Simulation summary

compound; symmetry; system; functional; longitudinal modulus, as AMSET was given it [GPa]
barium zincate; P3_121; -; strained cells' stresses (r²SCAN); 142
orthorhombic perovskite barium hafnium sulfide; -; temperature: 600, bands: hse06, carriers: electrons, doping: 19; strained cells' stresses (r²SCAN+rVV10); 135
BiGeTe3; P-31m; temperature: 900, bands: hse06, carriers: holes, doping: 19; strained cells' stresses (r²SCAN+rVV10); 41
chalcopyrite SnMgAs2; -; -; strained cells' stresses (r²SCAN); 87
SnGeSeS; P2_1/m; -; strained cells' stresses (r²SCAN+rVV10); 56
Se8S; P2/c; temperature: 600, bands: hse06, carriers: electrons, doping: 19; strained cells' stresses (r²SCAN+rVV10); 30
Sn2PbGeTe4; Cm; -; strained cells' stresses (r²SCAN+rVV10); 66
IrCo3Ge3Sb6Te3; R-3; temperature: 300, bands: hse06, carriers: electrons, doping: 19; strained cells' stresses (r²SCAN); 177
TaAu2CuTe4; P-42m; temperature: 600, bands: hse06, carriers: electrons, doping: 19; strained cells' stresses (r²SCAN); 57
Cd3Te2Se; Cc; -; strained cells' stresses (r²SCAN+rVV10); 65